Formula & Space group & System & Method & Remark & Result & experiment \\
\hline
δ-yttrium disilicate & Pnma & free holes & HSE06 with spin–orbit coupling & - & Seebeck coefficient at 900 K and a carrier concentration of 1e+18 cm⁻³ 780 μV/K; Seebeck coefficient at 900 K and a carrier concentration of 1e+19 cm⁻³ 582 μV/K; Seebeck coefficient at 900 K and a carrier concentration of 1e+20 cm⁻³ 383 μV/K; Seebeck coefficient at 900 K and a carrier concentration of 1e+21 cm⁻³ 183 μV/K & - \\
C6H8Cl4N4Pt & C2/c & - & r2SCAN+rVV10 & - & E_above_hull 187 meV/atom; cohesive energy 4.43 eV/atom; density ρ 2.70 g/cm^3; heat of formation with spin-orbit effects included -0.283 eV/atom & - \\
SrLaSi4N7 & P63mc & - & DFT (r2SCAN) & - & occupation n_2p per N atom 4.4; normalized first moment of the occupied N 2p projected density of states about the VBM -3.10 eV & - \\
NaPb2PuCl8 & P2/m & - & r2SCAN+rVV10 shifted to the HSE06 gap & - & principal refractive index at 589 nm (axis inclined 24° to c) 1.79; refractive index n at 24° from [100] (λ = 589 nm) 1.80; n (E ∥ b, λ = 589 nm) 1.83 & - \\
La7GaBi2N2 & I4/mmm & - & r2SCAN+rVV10 & - & Drude plasma frequency 2.89 eV; rms band velocity at the Fermi level 3.73 ×10⁵ m/s; ρλ 22.8 ×10⁻¹⁶ Ω m²; smallest principal plasma frequency 1.55 eV; largest principal value of ω_p 3.37 eV; ρ × λ (best axis) 17.2 ×10⁻¹⁶ Ω m² & - \\
C & Fd-3m & Bi on C's site & hybrid DFT (HSE06) & - & emission linewidth at 300 K for hole capture by the 0 charge state 0.49 eV & - \\
Sr2MgSbAs & Cmc21 & - & DFT (PBEsol) & - & bulk modulus B_0 39 GPa & - \\
Ga in contact with BeTe (110) & - & - & DFT (r2SCAN) & - & energy per unit interface area 0.55 J/m² & - \\
La2Au4Zn3Sn & P-4m2 & - & DFT (r2SCAN) & - & hyperbolic spectral bandwidth Δ(ħω) 0.00 eV; mean ε2 over 800–2500 nm (interband only, no Drude term) 45 & - \\
SrAgGaGe2 & I-4m2 & - & DFT (r2SCAN) & - & DOS at the Fermi level 0.18 per eV per atom & - \\
CoNi3Ge4 & Pm & neutral vacancy on the germanium sublattice (V_Ge) (site 3 of 4), 32-atom cell & vdW-DF3-opt2 & - & electronic density of states near the Fermi level (within about 0.4 eV) 0.460 states/eV per atom & - \\
ordered InSe0.25S0.75 & P3m1 & - & hybrid DFT (HSE06) & - & calculated smallest direct band-gap energy E_g,dir 1.54 eV; calculated band gap in the presence of spin-orbit coupling 1.53 eV & - \\
RhZnGa & Pmmm & - & DFT (r2SCAN) & - & occupation n_4p per Ga atom 2.2; band center ε_4p − E_F of occupied Ga states -3.87 eV & - \\
Sr5Ca & Cmmm & - & DFT (r2SCAN) & - & stiffness matrix element C44 8.6 GPa; stiffness matrix element C55 8.5 GPa; stiffness matrix element C66 9.3 GPa & - \\
Bi3SbGa2Te9 & Cm & 2D sheet, 1 layer & r2SCAN+rVV10 & - & cleavage energy 0.3 J/m² & - \\
La2RuC4 & Ibam & - & DFT (r2SCAN) & - & mean ε2 over 800–2500 nm (interband only, no Drude term) 18 & - \\
Fr2YCuBr6 & Fm-3m & - & r2SCAN+rVV10 & - & calculated bandgap energy 2.6 eV & - \\
ordered Hf0.75Zr0.25O2 & I-42m & niobium dopant on a zirconium site (Nb_Zr) & r2SCAN with HSE06 band edges & - & emission linewidth at 300 K for hole capture by the 0 charge state 0.66 eV & - \\
BN & F-43m & vacancy of N next to interstitial H & PBE0 & v_N–H_i(-1) can rearrange into a lower defect; v_N–H_i can rearrange into a lower defect & (-/0) defect level above the top of the valence band 5.52 eV & - \\
CdSO4·H2O & P21/c & silver dopant on a cadmium site (Ag_Cd) & r2SCAN with HSE06 band edges & - & no. of unpaired e⁻ (charge 0) 1; no. of unpaired e⁻ (charge -1) 0.00 & - \\
CsKIn2F6 & P21/m & - & r2SCAN+rVV10 & - & shear modulus μ 14 GPa; Young's modulus 36 GPa & - \\
MnAu9Co2 & P4/mmm & - & DFT (PBEsol) & - & density ρ 16.96 g/cm^3; mean nearest-neighbour (NN) spacing 2.788 Å; a 4.045 Å; unit cell dimension c 11.65 Å; average distance from the Co site to its 12 nearest neighbors 2.811 Å & - \\
Ti2Ru3P2 & R3m & - & DFT (r2SCAN) & - & volume per atom 14 Å³ per atom & - \\
ZrAgNi4 & F-43m & - & vdW-DF3-opt2 & - & calculated bandgap energy 0.0 eV & - \\
SrPbCu2P2 & P-3m1 & - & PET-OMat-S (machine-learned potential) & - & bulk modulus B_0 68 GPa & - \\
ScTa2S4 & Imm2 & - & DFT (r2SCAN) & - & cohesive energy 6.01 eV/atom; density ρ 6.91 g/cm^3; heat of formation with spin-orbit effects included -1.472 eV/atom & - \\
tin tungstate (SnWO4) & P2/c & - & r2SCAN+U & - & calculated smallest direct band-gap energy E_g,dir 2.57 eV; calculated band gap in the presence of spin-orbit coupling 2.40 eV & SnWO4 (β, P213): optical gap = 2.91 eV (powder, microcubes) \\
GaAl3As2Sb2 & Pm & - & DFT (r2SCAN) & - & bulk modulus B_0 64 GPa & - \\
Sc4Co2Ru & R-3m & - & DFT (r2SCAN) & - & occupation n_3d per Sc atom 1.9; band center ε_3d − E_F of occupied Sc states -1.53 eV; occupation n_3d per Co atom 8.0; band center ε_3d − E_F of occupied Co states -1.30 eV; occupation n_4d per Ru atom 7.6; band center ε_4d − E_F of occupied Ru states -1.95 eV & - \\
CaS (100)/AlP (110) heterointerface & - & - & r2SCAN+rVV10 with HSE06 band edges & - & VBM of CaS relative to AlP -0.41 eV; CBM of CaS relative to AlP 0.72 eV & - \\
fluorcaphite (SrCa4(PO4)3F) & - & - & DFT (r2SCAN) & - & E_above_hull 4 meV/atom; cohesive energy 5.89 eV/atom; density ρ 3.43 g/cm^3 & - \\
ordered AlP0.5As0.5 & P3m1 & - & HSEsol & - & calculated lowest direct band-gap energy E_dir 2.610 eV & - \\